Rh2CuSn2 (No. 51) / r2SCAN / states at the Fermi level 0.44 per eV per atom